{"compound": "ZrTiTc", "space_group": "P3m1", "method": "PBEsol", "magnetic moment [μB/formula unit]": 0.00}
{"compound": "MnHg3Se4", "space_group": "P-42m, no. 111", "method": "N12", "total magnetic moment per formula unit [μB]": 0.00}
{"compound": "AgCuIn2S4", "space_group": "R3m, no. 160", "method": "r2SCAN", "magnetic moment [μB per formula unit]": 0.00}
{"compound": "Ni3Cd", "space_group": "I4/mmm, no. 139", "method": "LDA", "remark": "another spin order may be lower", "net magnetic moment per formula unit [μB]": 0.81}
{"compound": "FePd6", "space_group": "C2/m, no. 12", "method": "r2SCAN", "total spin moment per formula unit [μB]": 5.41}
{"compound": "Ce2Ti2Sn2N", "space_group": "I4/mmm, no. 139", "method": "PBE", "net magnetic moment [μB/formula unit]": 2.75}
{"compound": "lead iodide (PbI2)", "space_group": "P21/m, no. 11", "method": "r²SCAN+rVV10", "total magnetic moment per formula unit [μB]": 0.00}
{"compound": "MnFe5Ni", "space_group": "R3m", "method": "PBEsol", "remark": "doubtful; another spin order may be lower", "net magnetic moment [μB per formula unit]": 2.45}
{"compound": "C40 tantalum disilicide", "space_group": "P6422, no. 181", "method": "SCAN", "net moment [μB per formula unit]": 0.00}
{"compound": "Cr3SiN", "space_group": "Cmcm, no. 63", "method": "r2SCAN", "net moment [μB/formula unit]": 0.00}
{"compound": "Ta2PdC", "space_group": "P-3m1, no. 164", "method": "r2SCAN", "net magnetic moment [μB/formula unit]": 0.00}
{"compound": "LiSbCrO4", "space_group": "P4322, no. 95", "method": "PBE+U", "net moment [μB per formula unit]": 0.00}
{"compound": "Sc3CuO", "space_group": "Pm-3m, no. 221", "method": "r²SCAN+rVV10", "magnetic moment [μB per formula unit]": 0.00}
{"compound": "KCrBr3", "space_group": "Pnma, no. 62", "method": "r2SCAN", "magnetic moment [μB/formula unit]": 4.0}
{"compound": "arsenic trioxide (As2O3)", "space_group": "Fd-3m, no. 227", "method": "PBE", "magnetic moment [μB/formula unit]": 0.00}
{"compound": "CoAg", "space_group": "P21/m", "method": "PBEsol+SOC", "remark": "another spin order may be lower", "magnetic moment per formula unit [μB]": 1.69}
{"compound": "Hg2GeSiO6", "space_group": "Pmn21, no. 31", "method": "r2SCAN", "magnetic moment [μB per formula unit]": 0.00}
{"compound": "ScMo2O6", "space_group": "P21", "method": "r²SCAN+U", "total spin moment [μB per formula unit]": 0.00}
{"compound": "TaMnIrNi", "space_group": "Pmmm, no. 47", "method": "HSE03", "remark": "another spin order may be lower", "total magnetic moment [μB/formula unit]": 2.84}
{"compound": "Ca2Bi2Te5", "space_group": "P-3m1, no. 164", "method": "r²SCAN+rVV10", "magnetic moment per formula unit [μB]": 0.00}
{"compound": "CrVN2", "space_group": "P-6m2, no. 187", "method": "r2SCAN", "total spin moment [μB per formula unit]": 0.00}
{"compound": "YMg3Sb5Se6S6", "space_group": "Cm, no. 8", "method": "r²SCANh", "net moment [μB/formula unit]": 0.00}
{"compound": "Sr5Mn2BiO10", "space_group": "I4/mmm, no. 139", "method": "PBE+U", "remark": "another spin order may be lower", "magnetic moment [μB/formula unit]": 7.00}
{"compound": "BeAl2SiN4", "space_group": "Pmn21", "method": "r2SCAN", "total magnetic moment [μB/formula unit]": 0.00}